First-principles data

crystal; symmetry; system; method; remark; formation energy at the VBM for charge state +1 [eV]; formation energy at the VBM for charge state 0 [eV]; formation energy at the VBM for charge state -1 [eV]
monoclinic Sr2YAg5S6; C2/m, monoclinic; N substitutional on S, site 4i at 0.13 0 0.45, in the growth that favours it most; r2SCAN with HSE06 band edges; further charges may be stable; 4.38; 4.56; 4.83